triclinic La₁₃Ag₂ in P-1, No. 2
functional: DFT-r2SCAN
shortest La–Ag distance: 3.16 Å
shortest La–La bond length: 3.40 Å

tetragonal LuScIn in P4/nmm, No. 129
functional: PET-OMAD-S (machine-learned potential)
lowest ω_opt(Γ) (< 0 if imaginary): 46.19 cm⁻¹

orthorhombic W₂Co₃PtNi₂ in Pmm2, No. 25
functional: DFT-HSE06
calculated VBM–CBM gap: 0.00 eV

trigonal PtNiSi in P3m1, No. 156, under uniaxial strain of +1.2% in the [1-100] direction
functional: DFT-r2SCAN
average transverse strain: -0.467 %